Formula	Symmetry	Case	experimental value	Method	Remark	Effective mass of electrons [m_e]
Li2BaSrP2	P-3m1	-	-	r2SCAN	-	0.51
Be2PN3	Cmc2_1, no. 36	-	-	r2SCAN	-	0.57
Ca4SnS5	I4	-	-	r2SCAN	-	0.48
CaO (quicklime)	Cmcm, no. 63	-	CaO (phase not stated): electron mass 0.5 m_e (700 K, Hall mobility)	r2SCAN	-	0.57
FeAm3O6	Cmc21	-	-	r2SCAN+U	-	11.00
BaSrAuBi	F-43m, no. 216	-	-	PBEsol	-	0.11
C6H4KNO3	P2_1/c, no. 14	-	-	r2SCAN+rVV10	-	13.00
CsMg4SbAs2	P4/mmm, no. 123	-	-	r2SCAN+rVV10	-	0.32
Na3Li3TePo2	Imm2, no. 44	-	-	r2SCAN+D3(BJ)-ATM	-	0.20
K2Hf(BO3)2	R-3m	-	-	r2SCAN	-	0.92
Rb2SrO2	P-3m1, no. 164	-	-	mBEEF	doubtful: the gap is so narrow that the bands may be inverted	0.25
Ca2InAlSe5	Cmc21	-	-	r2SCAN+rVV10	-	0.66
SnSe	P21/m	-2% uniaxial strain along [100]	-	r2SCAN+rVV10	-	0.19
TiRuO3	R3c, no. 161	-	-	vdW-DF2	-	1.87
CaBi2S4	I422, no. 97	-	-	PBEsol	doubtful: the gap is so narrow that the bands may be inverted	0.29
Ruddlesden-Popper Sr2SnO4	I4/mmm	at 6 GPa	-	r2SCAN	-	0.37